tetragonal Mg2RuCu [P4/mmm] by HISS → cell volume (4 atoms) 59.27 Å³
tetragonal HfNb2S2 [I4mm] by MS2 → volume of the unit cell 178.5 Å³, number of formula units Z 2
tetragonal AlYPd2 [P4/mmm] by r2SCAN meta-GGA → unit cell volume 70.00 Å³, number of formula units Z 1, volume per atom 17.50 Å³
hexagonal NbIr3 [P63/mmc] by MACE-MPA-0 (machine-learned potential) → cell volume 120.8 Å³, number of atoms in the cell 8
cubic WRu [Pm-3m] by DFT-LDA → volume of the unit cell (Z = 1) 28.92 Å³, volume per atom 14.46 Å³
orthorhombic BaLaCuS3 [Pnma] by r2SCAN meta-GGA → volume of the conventional unit cell 570.7 Å³, number of atoms in the cell 24
Ag3Pd3InSb [Imm2] by GGA-PBEsol → unit-cell volume (Z = 2) 272.5 Å³
Y2Co2CIn2 [C2/m] by r2SCAN meta-GGA → unit-cell volume 261.5 Å³, number of atoms in the cell 14
MgFeO2 [C2/m] by GGA-PBEsol (remark: not the ground state) → conventional cell volume 75.67 Å³, number of formula units Z 2, volume per atom 9.459 Å³
orthorhombic Sr3Tl2Pb [Cmmm] by r2SCAN meta-GGA → conventional cell volume (Z = 2) 407.3 Å³, volume per atom 33.94 Å³
trigonal Ru3TiAl2 [P-3m1] by SCAN → unit-cell volume (Z = 1) 80.91 Å³
orthorhombic LiCaN [Pnma] by r2SCAN meta-GGA → cell volume 169.6 Å³, number of atoms in the cell 12
tetragonal V5MoSb2 [P-4m2] by r2SCAN meta-GGA → volume of the unit cell (Z = 1) 120.2 Å³, volume per atom 15.02 Å³
La4Te7 [P-4b2] by r2SCAN+rVV10 → unit cell volume (22 atoms) 742.3 Å³
tetragonal SrPdCuGe2 [I-4m2] by r2SCAN meta-GGA → cell volume V (Z = 2) 192.1 Å³, volume per atom 19.21 Å³
orthorhombic NaTl2SnCl5 [Cmc21] by r2SCAN+rVV10 → unit cell volume 1033 Å³, number of atoms in the cell 36
trigonal Ni2Al2Si [P-3m1] by r2SCAN meta-GGA → unit-cell volume (5 atoms) 64.60 Å³
monoclinic SiGe5N8 [Pm] by GGA-PBE → cell volume V 172.6 Å³, number of formula units Z 1, volume per atom 12.33 Å³
rhombohedral BiAlO3 [R32] by MACE-MPA-0 (machine-learned potential) → conventional cell volume (hexagonal axes) 374.7 Å³, number of formula units Z 6
RhTeBr [P21/m] by HSE06+D3 → unit cell volume 145.3 Å³, number of formula units Z 2
monoclinic TaNb3AsP3 [Cm] by CHGNet 0.3.0 (machine-learned potential) → unit cell volume 264.4 Å³, number of formula units Z 2, volume per atom 16.52 Å³
orthorhombic InAlBi2 [Pmmm] by PET-MAD-S 1.6 (machine-learned potential) → volume of the conventional unit cell 111.4 Å³, number of formula units Z 1
monoclinic ordered Hf0.25Zr0.5Ti0.25SO [C2] by r2SCAN meta-GGA → conventional cell volume 435.9 Å³, number of atoms in the cell 24
orthorhombic Sc4CSeS2 [Cmmm] by HISS → unit cell volume (Z = 2) 269.9 Å³